{"formula": "C18H12N2NiO4", "sg": "C2/m", "xc": "r2SCAN+rVV10", "effective electron mass in the c direction [m0]": 1.4, "electron effective mass m_e* along the b direction [m0]": 4.0}
{"formula": "sphene (TiCaSiO5)", "sg": "C2/c", "case": "substitutional lanthanum on the calcium site", "xc": "r2SCAN with HSE06 band edges", "remark": "further charges may be stable", "transition level ε(+/0) measured from the VBM [eV]": 3.93, "donor ionization energy (+/0) [eV]": 0.75}